Computed values

| Compound | Symmetry | Functional | Remark | Result | experiment |
|---|---|---|---|---|---|
| RuO(SO4) | C2/c | DFT-r2SCAN | - | energy above hull 9 meV/atom; cohesive energy 4.56 eV/atom; density 4.40 g/cm³ | - |
| NaHBrCl | Cm | r²SCAN+rVV10 | - | energy above hull 41 meV/atom; cohesive energy 2.74 eV/atom; density 2.53 g/cm³ | - |
| Ag2TiF7 | C2/c | DFT-r2SCAN | - | energy above hull 33 meV/atom; cohesive energy 4.10 eV/atom; density 5.13 g/cm³ | - |
| Ba2DyWO6 | C2/m | r²SCAN+U | 4f levels left out | energy above hull 0.0 meV/atom; density 7.97 g/cm³; net moment without 4f moments 0.00 μB per formula unit | - |
| K3GaCl6 | Cmc2_1 | r²SCAN+rVV10 | - | energy above hull 77 meV/atom; cohesive energy 3.28 eV/atom; density 2.12 g/cm³ | - |
| MnPaSeS2 | P21/m | DFT-r2SCAN | - | energy above hull 53 meV/atom; cohesive energy 5.10 eV/atom; density 6.47 g/cm³; formation energy with spin-orbit coupling -1.491 eV/atom | - |
| Ba2Cu(AsO4)2 | C2/m | r²SCAN+U | - | energy above hull 3 meV/atom; density 4.56 g/cm³ | - |
| RaNiCm2O5 | Immm | r²SCAN+U | - | energy above hull 0.0 meV/atom; density 10.65 g/cm³; net moment 0.00 μB per formula unit; formation energy with spin-orbit coupling -2.892 eV/atom | - |
| Li3Cr3SiO8 | R-3m | r²SCAN+U | - | energy above hull 31 meV/atom; density 4.06 g/cm³ | - |
| barium manganese niobate (Ba3MnNb2O9) | P-3m1 | r²SCAN+U | - | energy above hull 0.0 meV/atom; density 6.27 g/cm³ | density = 6.337 g/cm³ (perovskite, theoretical density from lattice constants) |
| KTlAgBr6 | C2 | r²SCAN+rVV10 | - | energy above hull 45 meV/atom; cohesive energy 2.48 eV/atom; density 4.61 g/cm³; formation energy with spin-orbit coupling -0.765 eV/atom | - |
| Rb2NaUBr6 | P21/c | r²SCAN+U | - | energy above hull 15 meV/atom; density 4.15 g/cm³ | - |